Compound & Symmetry & Method & Result \\
\hline
copper(III) fluoride & R-3c & WC & unit cell volume (hexagonal axes, Z = 6) 263.3 Å³; volume per atom 10.97 Å³ \\
millerite (nickel(II) sulfide) & R3m & r²SCAN+rVV10 & volume of the conventional unit cell (hexagonal axes) 245.5 Å³; number of atoms in the cell 18 \\
CsSi(P2O7)F & P21 & r2SCAN & unit cell volume (Z = 2) 350.2 Å³ \\
LiScO2 & P41212 & PBEsol & volume of the unit cell 204.7 Å³; number of formula units Z 4; volume per atom 12.79 Å³ \\